With r²SCAN, we obtain for Re (Fm-3m) a conventional cell volume of 59.00 Å³ and a number of atoms in the cell of 4.
Calculations on Ti₄N₃ (I4/mmm) with rev-vdW-DF2 yield a conventional cell volume (Z = 2) of 150.3 Å³.
With CHGNet 0.3.0 (machine-learned potential), we obtain for tiemannite (HgSe) a unit-cell volume (8 atoms) of 247.2 Å³.
With r²SCAN, we obtain for In2PAs (Cm) a cell volume of 433.3 Å³, a number of atoms in the cell of 16 and a volume per atom of 27.08 Å³.